DFT results

With r2SCAN with HSE06 band edges, we obtain for a substitutional K impurity at the Ba site (KBa) in orthorhombic barium strontium oxide Ba3Sr4O7 (space group #71) (4i site at (0, 0, 0.15)) (remark: further charges may be stable) an emission linewidth at 300 K for electron capture by the 0 charge state of 0.51 eV.
With HSE06, we obtain for tetragonal barium manganese arsenide (BaMn2As2) (space group #139) a mean atomic volume of 24.2 Å³/atom.